First-principles data

Compound  Space group  Method  Remark  Result
Zr2MnPt  P4/mmm  r2SCAN  -  elastic constant C11 170 GPa; elastic constant C12 92.7 GPa; elastic constant C13 98.4 GPa; elastic constant C33 165 GPa; elastic constant C44 52.2 GPa; elastic constant C66 43.3 GPa
SrMg₁₆Al₁₂ intermetallic  I4̄3m  r2SCAN  -  elastic constant C11 99.6 GPa; elastic constant C12 29.8 GPa; elastic constant C44 22.1 GPa
Sm₃Zn₁₁ intermetallic  Immm  r2SCAN  -  elastic constant C11 163 GPa; elastic constant C12 65.3 GPa; elastic constant C13 25.7 GPa; elastic constant C22 112 GPa; elastic constant C23 65.9 GPa; elastic constant C33 146 GPa
Bi₃Mn₄O₁₂(NO₃)  P312  r2SCAN+U+rVV10  -  elastic constant C11 227 GPa; elastic constant C12 85.4 GPa; elastic constant C13 53.9 GPa; elastic constant C33 118 GPa; elastic constant C44 21.3 GPa; elastic constant C15 8.4 GPa
silver cadmium indium sulfide AgCdInS₃  Cm  r2SCAN+rVV10  -  elastic constant C46 -5.7 GPa
barium lanthanum gold oxide BaLaAuO₃  Cmcm  r2SCAN  elastically unstable  elastic constant C11 108 GPa; elastic constant C12 30.8 GPa; elastic constant C13 40.3 GPa; elastic constant C22 59.8 GPa; elastic constant C23 35.2 GPa; elastic constant C33 186 GPa
TaRhIrPt intermetallic  Pmmm  r2SCAN  -  elastic constant C11 478 GPa; elastic constant C12 231 GPa; elastic constant C13 225 GPa; elastic constant C22 481 GPa; elastic constant C23 217 GPa; elastic constant C33 478 GPa
Zr5Bi3S  P63/mcm  r2SCAN  -  elastic constant C11 193 GPa; elastic constant C12 86.5 GPa; elastic constant C13 72.6 GPa; elastic constant C33 153 GPa; elastic constant C44 46.1 GPa
SrCaB5O9Cl·H2O  P1  r2SCAN  -  elastic constant C11 201 GPa; elastic constant C12 58.2 GPa; elastic constant C13 47.1 GPa; elastic constant C22 154 GPa; elastic constant C23 41.7 GPa; elastic constant C33 146 GPa
scandium tungsten boride ScWB₄  P6/mmm  r2SCAN  -  elastic constant C11 605 GPa; elastic constant C12 99.4 GPa; elastic constant C13 133 GPa; elastic constant C33 439 GPa; elastic constant C44 225 GPa
tungsten arsenide W₅As₄  I4/m  r2SCAN  -  elastic constant C11 297 GPa; elastic constant C12 156 GPa; elastic constant C13 113 GPa; elastic constant C33 296 GPa; elastic constant C44 114 GPa; elastic constant C66 129 GPa
CoMn2O6  Cmce  r2SCAN+U+rVV10  elastically unstable  elastic constant C11 355 GPa; elastic constant C12 77.7 GPa; elastic constant C13 25.5 GPa; elastic constant C22 353 GPa; elastic constant C23 9.8 GPa; elastic constant C33 46.1 GPa
Ta₂Co₂Pd intermetallic  P4/mbm  r2SCAN  -  elastic constant C11 354 GPa; elastic constant C12 151 GPa; elastic constant C13 158 GPa; elastic constant C33 365 GPa; elastic constant C44 111 GPa; elastic constant C66 123 GPa
barium silver telluride Ba₄Ag₃Te  Pm  r2SCAN  -  elastic constant C11 34.7 GPa; elastic constant C12 16.8 GPa; elastic constant C13 14.0 GPa; elastic constant C22 37.0 GPa; elastic constant C23 21.6 GPa; elastic constant C33 37.1 GPa
C22H24Cd2N10O12S2  P-1  r2SCAN+rVV10  -  elastic constant C24 -2.7 GPa; elastic constant C25 0.3 GPa; elastic constant C26 -1.6 GPa; elastic constant C34 -3.7 GPa; elastic constant C35 -3.1 GPa; elastic constant C36 2.2 GPa
C₆H₃O₃NI₂  P1̄  r2SCAN+rVV10  -  elastic constant C24 1.2 GPa; elastic constant C25 -0.5 GPa; elastic constant C26 -16.7 GPa; elastic constant C34 1.5 GPa; elastic constant C35 -1.8 GPa; elastic constant C36 -3.6 GPa
lanthanum iron boride La₂FeB₁₀  Pbam  r2SCAN  -  elastic constant C44 134 GPa; elastic constant C55 133 GPa; elastic constant C66 201 GPa
calcium tin antimonide Ca₅Sn₂Sb  I4/mcm  r2SCAN  -  elastic constant C11 82.9 GPa; elastic constant C12 19.0 GPa; elastic constant C13 22.1 GPa; elastic constant C33 49.8 GPa; elastic constant C44 29.2 GPa; elastic constant C66 34.8 GPa
barium bismuth antimonide Ba₃BiSb  P2₁/c  r2SCAN+rVV10  -  elastic constant C11 56.5 GPa; elastic constant C12 17.3 GPa; elastic constant C13 15.6 GPa; elastic constant C22 44.8 GPa; elastic constant C23 17.7 GPa; elastic constant C33 31.1 GPa
Ca₂YIn intermetallic  P4mm  r2SCAN  -  elastic constant C11 55.2 GPa; elastic constant C12 6.4 GPa; elastic constant C13 25.5 GPa; elastic constant C33 36.6 GPa; elastic constant C44 26.9 GPa; elastic constant C66 20.1 GPa
ordered Ga₀.₂₅Al₀.₇₅N  Cm  r2SCAN  -  elastic constant C44 125 GPa; elastic constant C55 137 GPa; elastic constant C66 119 GPa; elastic constant C15 16.4 GPa; elastic constant C25 -15.3 GPa; elastic constant C35 -14.3 GPa
BaAg₂Al₆ intermetallic  P4/mmm  r2SCAN  -  elastic constant C11 122 GPa; elastic constant C12 14.7 GPa; elastic constant C13 49.0 GPa; elastic constant C33 103 GPa; elastic constant C44 54.3 GPa; elastic constant C66 2.5 GPa
Sr2ZnSb2  Ibam  r2SCAN+rVV10  -  elastic constant C11 75.0 GPa; elastic constant C12 26.4 GPa; elastic constant C13 24.1 GPa; elastic constant C22 83.9 GPa; elastic constant C23 18.5 GPa; elastic constant C33 76.8 GPa
Zr2Ag3  P4/nmm  r2SCAN  -  elastic constant C11 147 GPa; elastic constant C12 113 GPa; elastic constant C13 94.3 GPa; elastic constant C33 172 GPa; elastic constant C44 63.4 GPa; elastic constant C66 86.6 GPa